Simulation summary

We ran DFT-r2SCAN on Sr3Au2Sn (P4/mmm) and found that its cell volume per atom is 29.3 Å^3/atom.
We ran DFT-r2SCAN on BeZnSn2As4 (I-4) and found that its cell volume per atom is 23.7 Å^3/atom.
When AgAu2InTe4 (I-42m) is calculated with r2SCAN+rVV10, the cell volume per atom is 31.2 Å^3/atom.
When Zn4S3Te (R3m) is calculated with DFT (LDA), the cell volume per atom is 20.6 Å^3/atom.
We ran r2SCAN+rVV10 on Rb2MnHf2Se6 (C2/m) and found that its cell volume per atom is 28.5 Å^3/atom.
We ran DFT-HSE06 on CdPbTa2O7 (Imma) and found that its cell volume per atom is 13.4 Å^3/atom.
We ran DFT-PBEsol on MgCo6GaC2 (Fm-3m) (-1.5% uniaxial strain along [111]) and found that its cell volume per atom is 10.1 Å^3/atom.
We ran DFT-r2SCAN on Na2ZnSn4Ge (I-42d) and found that its cell volume per atom is 26.7 Å^3/atom.